Simulation summary

| Compound | Space group | System | Theory | Remark | Result |
|---|---|---|---|---|---|
| hexagonal Sr3SbBO3 | #194 | substitutional Si impurity at the B site (Si_B), Δμ at the growth limit of lowest defect ΔHf | r2SCAN with HSE06 band edges | - | energy of formation for net charge +1 with the electron chemical potential at the VBM 0.50 eV; energy of formation for net charge 0 with the electron chemical potential at the VBM 1.42 eV; energy of formation for net charge -1 with the electron chemical potential at the VBM 3.08 eV |
| tetragonal CsNaTe | #129 | native Te interstitial (Te_i), Δμ at the growth limit of lowest defect ΔHf | r2SCAN+rVV10 with HSE06 band edges | further charges may be stable | energy of formation for net charge 0 with the electron chemical potential at the VBM 1.14 eV; energy of formation for net charge -1 with the electron chemical potential at the VBM 3.45 eV; energy of formation for net charge -2 with the electron chemical potential at the VBM 5.66 eV |